First-principles data

Zn2Ti3O8 (P63mc), Sc on the Ti site by the study of a defect (r2SCAN, against HSE06's band edges) => energy of formation of the defect with the Fermi energy at the gap centre, in the growth limit that favours it 0.56 eV